Computed values

monoclinic TiZrGe4O12 [C2] by GGA-PBE (remark: doubtful) → shortest distance from Ge to its first shell of neighbours 1.762 Å